Computed values

| compound | symmetry | case | functional | remark | result |
|---|---|---|---|---|---|
| Y4AlTeSe2 | No. 10 | - | r2SCAN+rVV10 | - | average Bader charge of Y 1.63 e; average Bader charge of Al -1.86 e; average Bader charge of Te -1.50 e; average Bader charge of Se -1.57 e |
| SrAu8Bi3 | No. 156 | - | DFT-r2SCAN | - | CIE L* 83; a* 1; yellowness (b*) 2; C* (CIELAB color) 2 |
| CaCu2As2 | No. 164 | Ge-for-As substitution (GeAs), 1 of 18 replaced | DFT (LDA) | doubtful: it includes the strain energy of another functional's geometry | substitution energy E_sub 0.7 eV |
| La2RuAgIn | No. 11 | - | DFT-r2SCAN | - | volume 26 Å3/atom |
| WNiPd | No. 63 | - | DFT-r2SCAN | - | ε″ (interband, 3 eV) 27; ε″ (interband, 5 eV) 11 |
| Lu2Mo2C3 | No. 12 | - | DFT-r2SCAN | - | stiffness matrix element C44 89.0 GPa; stiffness matrix element C55 81.9 GPa; stiffness matrix element C66 95.4 GPa; stiffness matrix element C15 -34.5 GPa; stiffness matrix element C25 0.5 GPa; stiffness matrix element C35 -3.8 GPa |
| La2Ti2O7 | Cmc21 | - | DFT-r2SCAN | - | electron–LO-phonon coupling constant αe 4.04; polaron binding energy E_pol (electron) 274 meV; mean LO phonon frequency ωLO 66 meV |
| Tl2SeCl6 | No. 225 | - | r2SCAN+rVV10 | - | enthalpy of formation -0.9 eV/atom |
| Ca2Pt3ZnSi4 | P-4m2 | - | PBEsol+SOC | - | superconducting gap parameter Δ 0.18 meV; relative spread of SC gap values 16 %; London penetration depth λL 50 nm; coherence length 490 nm; electronic heat capacity coefficient renormalised by electron-phonon coupling 14 mJ/(K² mol of formula units); N_↑(EF) + N_↓(EF) 0.39 per eV per atom |
| InTeS | No. 14 | mobile holes (h⁺) | r2SCAN+SOC | The undoped crystal's own electrons and holes change the coefficient by 10 μV/K or more up to 10¹⁹ per cm³ at 300 K, up to 10²⁰ at 600 K and up to 10²⁰ at 900 K, and the second set's often at heavier doping and lower temperature too. Those values hang on the gap, and on giving electrons and holes the same relaxation time. r2SCAN usually makes a gap too narrow. HSE06 gives these bands a gap of 0.46 eV | highest power factor normalised by the relaxation time at room temperature 36 ×10¹⁰ W/(m K² s); highest power factor normalised by the relaxation time at 600 K 62 ×10¹⁰ W/(m K² s); highest power factor normalised by the relaxation time at 900 K 72 ×10¹⁰ W/(m K² s) |
| FePd3Pt5 | No. 44 | AFM, alternating (110) planes | DFT-PBEsol | - | electronic density of states near the Fermi level (within about 0.4 eV) 1.102 states/eV per atom; largest on-site spin moment 3.324 Bohr magnetons; total energy with respect to the ferromagnetically initialised solution 93.24 meV per Fe atom |
| Zr3RhN(110) slab | No. 63 | 9.4 Å thick layer | MGGAC | - | WF 3.4 eV |
| DyH2 | Fm-3m | - | DFT-r2SCAN | - | orbital-resolved DOS at EF for Dy 5d (eV⁻¹ per Dy atom) 0.58; orbital-resolved DOS at EF for H 1s (eV⁻¹ per H atom) 0.005 |
| AlCrS3 | Cmc21 | - | r2SCAN+rVV10 | - | electron effective mass along [001] 0.78 m0; electron effective mass along b 1.7 m0; electron m* (∥ a) 1.8 m0 |
| SrY5 | Cm | - | DFT-r2SCAN | - | volume 36 Å3/atom |
| Ag4Au3 | No. 71 | - | DFT-r2SCAN | - | R at λ = 450 nm 40 %; R at λ = 550 nm 90 %; R at λ = 633 nm 93 %; R at λ = 650 nm 94 % |
| Pd6PtAu5 | No. 71 | - | DFT-r2SCAN | - | R at λ = 450 nm 54 %; R at λ = 550 nm 61 %; R at λ = 633 nm 65 %; R at λ = 650 nm 66 % |
| Sm3CuSiS7 | No. 173 | - | DFT-r2SCAN | - | average frequency weighted by the Sm partial VDOS 106 cm⁻¹; average frequency weighted by the Cu partial VDOS 146 cm⁻¹; average frequency weighted by the Si partial VDOS 397 cm⁻¹; average frequency weighted by the S partial VDOS 253 cm⁻¹ |
| Sc6Cu5Al | Cmmm | - | DFT-r2SCAN | - | bulk modulus 92 GPa |
| Y4Ag3In2 | No. 12 | - | DFT-r2SCAN | - | ε″ (interband, 0.5 eV) 48; ε″ (interband, 0.75 eV) 38; ε″ (interband, 1 eV) 34; ε″ (interband, 1.25 eV) 30; ε″ (interband, 1.5 eV) 23; ε″ (interband, 2 eV) 17 |
| tetragonal AgGaSe2(101)/zinc-blende AlSb(110) interface | - | - | r2SCAN+rVV10 | - | work of separation 0.84 J/m2; shortest film–substrate distance 2.42 Å; interface dipole barrier 0.14 eV |
| P2Se3 | P21/c | - | r2SCAN+rVV10 | - | volume 25 Å3/atom |
| ScHgZnAl | No. 216 | lattice parameters set to ScAgZnAl values | DFT-r2SCAN | - | wavenumber of the lowest-lying optical phonon at the Brillouin zone centre (negative if imaginary) 122.8 cm⁻¹ |
| CaRh2Si2 | I4/mmm | - | DFT-r2SCAN | - | volume 17 Å3/atom |